[GGA-PBE] trigonal lithium metaniobate: volume of the conventional unit cell (hexagonal axes, 30 atoms) = 326.8 Å³
[r²SCAN] Hf₄NbMo [#65]: volume of the conventional unit cell = 243.6 Å³, number of atoms in the cell = 12
[r²SCAN] TbAgTe₂ [#113]: volume of the conventional unit cell (8 atoms) = 239.9 Å³, volume per atom = 29.99 Å³
[r²SCAN] CaPtIn [Pnma]: volume of the conventional unit cell = 268.7 Å³, number of atoms in the cell = 12
[r²SCAN+D3] Eu₃In₂P₄ [#58]: volume of the conventional unit cell = 444.8 Å³, number of atoms in the cell = 18
[r²SCAN+U] V₄NF₅ [#5]: volume of the conventional unit cell (20 atoms) = 243.8 Å³
[r²SCAN+rVV10] AlSi₂Bi [#1]: volume of the conventional unit cell = 1838 Å³, number of atoms in the cell = 80, volume per atom = 22.98 Å³
[GGA-PBEsol] SnSi5Ge6 [C222]: volume of the conventional unit cell (Z = 2) = 539.1 Å³
[r²SCAN+rVV10] Cs₂ZnTiSe₄ [#21]: volume of the conventional unit cell (16 atoms) = 476.8 Å³, volume per atom = 29.80 Å³
[PET-OMat-S (machine-learned potential)] LaHf₂In₃ [#123]: volume of the conventional unit cell = 148.9 Å³, number of formula units Z = 1
[r²SCAN] Ba₂UCrO₆ [#225]: volume of the conventional unit cell (40 atoms) = 574.5 Å³
[HSE] ordered Rb₀.₂₅K₀.₇₅NbN₂ [#81]: volume of the conventional unit cell (16 atoms) = 298.2 Å³, volume per atom = 18.64 Å³